Task: estimate the r2SCAN result for Ta8Pt (I4/mmm, no. 139).
Answer: unit cell volume (Z = 2) 316.9 Å³ and volume per atom 17.61 Å³

Q: What does PET-MAD-S 1.6 (machine-learned potential) give for NiCo2S4 (Fd-3m, no. 227)?
A: The volume of the conventional unit cell (56 atoms) is 803.2 Å³.